First-principles data

## AlOCl (Pca21, No. 29), sheet, 2-layer-thick film
rVV10 results
cleavage energy Ecl: 0.22 J m-2

## Ca2RhPdP2 (Pmc21, No. 26)
DFT (r2SCAN) results
interband imaginary permittivity ε″ at 0.5 eV: 4.4
interband imaginary permittivity ε″ at 0.75 eV: 7.7
interband imaginary permittivity ε″ at 1 eV: 6.9
interband imaginary permittivity ε″ at 1.25 eV: 12
interband imaginary permittivity ε″ at 1.5 eV: 21
interband imaginary permittivity ε″ at 2 eV: 14

## cubic Fe(100)/tetragonal GeO2(100)
r2SCAN+rVV10 results
remark: this method failed a lab check: work of separation
work of separation (WoS): 2.36 J m-2

## Hf6Fe5Co (Immm)
DFT (r2SCAN) results
mean atoms-in-molecules (AIM) basin volume for Hf: 13.9 Å3
mean atoms-in-molecules (AIM) basin volume for Fe: 17.1 Å3
mean atoms-in-molecules (AIM) basin volume for Co: 17.0 Å3

## Rb2SiSb2 (Ibam), +1% biaxial strain in the (010) plane
DFT-PBEsol results
calculated band-gap energy: 0.57 eV

## Ga7P3As3Sb (R3m), -1.2% uniaxial strain along [0001]
MACE-MPA-0 (machine-learned potential) results
remark: without LO-TO splitting
top zone-centre optical mode: 361 cm-1

## CrMoSiO6 (P42nm, No. 102)
r2SCAN+U results
remark: without LO-TO splitting
top zone-centre optical mode: 856 cm-1

## CsTlAgI3 (P21/m, No. 11)
r2SCAN+rVV10 results
mean atoms-in-molecules (AIM) basin volume for Cs: 39.7 Å3
mean atoms-in-molecules (AIM) basin volume for Tl: 33.1 Å3
mean atoms-in-molecules (AIM) basin volume for Ag: 23.4 Å3
mean atoms-in-molecules (AIM) basin volume for I: 50.3 Å3

## LaAt2Br (Cmcm, No. 63)
r2SCAN+rVV10 results
mean atoms-in-molecules (AIM) basin volume for La: 22.8 Å3
mean atoms-in-molecules (AIM) basin volume for At: 48.1 Å3
mean atoms-in-molecules (AIM) basin volume for Br: 38.2 Å3

## YPt2Ga2 (I4/mmm, No. 139)
DFT (r2SCAN) results
electric field gradient (EFG) Vzz at yttrium nuclei: 9.49 ×10²¹ V/m²
EFG asymmetry parameter η at the Y site: 0.00
electric field gradient (EFG) Vzz at gallium nuclei: -2.88 ×10²¹ V/m²
EFG asymmetry parameter η at the Ga site: 0.00
Ga quadrupolar coupling constant CQ (absolute value): 11.9 MHz
Ga NQR frequency ν_NQR (highest line): 5.96 MHz

## VNi (Pmm2)
DFT (r2SCAN) results
formation energy from the elements: -0.11 eV atom⁻¹

## rutile GeO2 (P42/mnm, No. 136)
AMSET (on HSE06's bands) results
photodiode electron mobility μn: 371.0 cm²/Vs
hole mobility in the photodiode: 39.8 cm²/Vs